Calculated properties

At the PBEsol level, TaAsO5 in P4/nmm (-3.6% uniaxial strain along [110]) shows a lowest optical phonon at the zone centre (negative if imaginary) of -88.79 cm⁻¹, a mean electronic relative permittivity of 4.337 and a long-wavelength refractive index (mean over directions) of 2.082. At the LDA level, cubic Cs3SF in No. 221 shows a lowest optical phonon at the zone centre (negative if imaginary) of 12.64 cm⁻¹. According to HSE06, SnGe in P3m1 (at 1.5 GPa) has a lowest optical phonon at the zone centre (negative if imaginary) of 36.91 cm⁻¹. According to r2SCAN, CdHgTe2 in R3m has a lowest optical phonon at the zone centre (negative if imaginary) of 23.00 cm⁻¹ and a lattice thermal conductivity across the c axis at 300 K of 1.567 W/(m K). At the PBEsol level, tetragonal beryllium zinc oxide (BeZn3O4) in No. 121 (at 7.5 GPa) shows a lowest optical phonon at the zone centre (negative if imaginary) of 132.4 cm⁻¹. At the r2SCAN level, trigonal cadmium beryllium zinc sulfide (CdBeZn2S4) in No. 156 shows a lowest optical phonon at the zone centre (negative if imaginary) of 43.85 cm⁻¹, a mean electronic relative permittivity of 5.325, a long-wavelength refractive index (mean over directions) of 2.308 and a birefringence (extraordinary less ordinary index) of 0.080. At the HSE06+D3(BJ) level, trigonal SnPt2S4Se2 in No. 156 (+3% uniaxial strain along [1-100]) shows a lowest optical phonon at the zone centre (negative if imaginary) of 32.21 cm⁻¹. At the MACE-MPA-0 (machine-learned potential) level, cubic intermetallic Cu5Al in No. 216 shows a lowest optical phonon at the zone centre (negative if imaginary) of -55.91 cm⁻¹. At the PBEsol level, rhombohedral ZnAlAsTe in No. 160 shows a lowest optical phonon at the zone centre (negative if imaginary) of 52.60 cm⁻¹. At the HSE06 level, hexagonal zirconium nitride (ZrN) in No. 189 (+1.2% biaxial strain in the (0001) plane) shows a lowest optical phonon at the zone centre (negative if imaginary) of 123.8 cm⁻¹. According to r2SCAN, monoclinic gallium niobium oxide (GaNbO4) in No. 13 has a lowest optical phonon at the zone centre (negative if imaginary) of 138.3 cm⁻¹, a mean lattice thermal conductivity at 300 K of 7.657 W/(m K) and a mean lattice thermal conductivity at 300 K with a single isotope of each element of 7.676 W/(m K). According to PET-OMat-S (machine-learned potential), orthorhombic Ga3SbNAs3 in No. 25 (on the lattice of Ga3AlNAs3) has a lowest optical phonon at the zone centre (negative if imaginary) of -51.51 cm⁻¹. According to r²SCAN+rVV10, monoclinic tin oxide (Sn3O4) in No. 14 (+1.2% biaxial strain in the (100) plane) has a lowest optical phonon at the zone centre (negative if imaginary) of 76.98 cm⁻¹. According to rVV10, triclinic C12H24N2Se2 in No. 2 has a lowest optical phonon at the zone centre (negative if imaginary) of 39.99 cm⁻¹. At the MACE-MPA-0 (machine-learned potential) level, trigonal lanthanum yttrium oxide (La2YO3) in No. 164 shows a lowest optical phonon at the zone centre (negative if imaginary) of 97.06 cm⁻¹. According to MEAM (force field), orthorhombic intermetallic Mn5Fe in No. 65 has a lowest optical phonon at the zone centre (negative if imaginary) of 101.9 cm⁻¹. According to PET-OMAD-S (machine-learned potential), tetragonal ordered ZrIn0.5Al0.5 in No. 123 has a lowest optical phonon at the zone centre (negative if imaginary) of 101.4 cm⁻¹. At the PET-OMat-S+D3(BJ) (machine-learned potential) level, monoclinic PtSSe in No. 12 (+2.4% biaxial strain in the (100) plane, other dimensions held) shows a lowest optical phonon at the zone centre (negative if imaginary) of 96.53 cm⁻¹. According to MACE-MPA-0 (machine-learned potential), tetragonal La2Zn2AsSbO2 in No. 99 (+2.4% biaxial strain in the (001) plane, other dimensions held) has a lowest optical phonon at the zone centre (negative if imaginary) of 48.19 cm⁻¹. According to LDA, tetragonal Cu2ZnGeTe4 in No. 82 has a lowest optical phonon at the zone centre (negative if imaginary) of 55.40 cm⁻¹. At the PET-OMAD-S (machine-learned potential) level, monoclinic intermetallic Ir2Au5 in No. 12 shows a lowest optical phonon at the zone centre (negative if imaginary) of 61.91 cm⁻¹. At the PBEsol level, tetragonal hafnium titanium platinum antimonide (HfTi2Pt4Sb4) in No. 121 shows a lowest optical phonon at the zone centre (negative if imaginary) of 85.91 cm⁻¹. According to r2SCAN, orthorhombic In2SSe2 in No. 44 has a lowest optical phonon at the zone centre (negative if imaginary) of 55.61 cm⁻¹. At the PBEsol level, trigonal lanthanum yttrium copper silicide (LaYCu2Si2) in No. 164 shows a lowest optical phonon at the zone centre (negative if imaginary) of 90.45 cm⁻¹, a resistivity from phonons at 300 K (in the basal plane) of 28.00 μΩ cm, a resistivity from phonons at 300 K (along c) of 86.64 μΩ cm, an electron-phonon coupling constant λ of 0.273 and an electrons' mean free path at 300 K of 9.196 nm.